Within r²SCAN+rVV10, MgZnO2 (R-3m) is found to have a conventional cell volume (hexagonal axes) of 113.2 Å³ and a number of atoms in the cell of 12.